{"compound": "pseudobrookite-type Sc2TiO5", "method": "r2SCAN meta-GGA", "total magnetic moment per atom [μB/atom]": 0.00}
{"compound": "Li2Fe3F8", "space_group": "P-1", "method": "r2SCAN+U", "total magnetic moment per atom [μB/atom]": 0.31}
{"compound": "BaSr11V24O72", "space_group": "#6", "method": "r2SCAN meta-GGA", "total magnetic moment per atom [μB/atom]": 0.00}
{"compound": "Pt7Ni", "space_group": "#225", "system": "-3% uniaxial strain along [111], other dimensions held", "method": "HSE06 hybrid DFT", "total magnetic moment per atom [μB/atom]": 0.45}